First-principles data

GaLu<sub>3</sub>N (#221) by r²SCAN → unit-cell volume 96.00 Å³, number of formula units Z 1
VGaO<sub>4</sub> (#13) by r²SCANh → unit cell volume 114.2 Å³, number of formula units Z 2
CaAu2GaAl (I-4m2) by r²SCAN → volume of the unit cell 203.3 Å³, number of atoms in the cell 10
Co2STe (P-4m2) by GGA-PBEsol → unit cell volume 68.29 Å³, number of formula units Z 1